Computed values

Calculations on TlIn11(PF6)12 (#164) with DFT (r2SCAN) yield a cell volume V (Z = 1) of 1440 Å³ and a volume per atom of 15.00 Å³. With DFT (r2SCAN), we obtain for Cs3BeI5 (#140) a volume of the conventional unit cell of 1682 Å³ and a number of formula units Z of 4.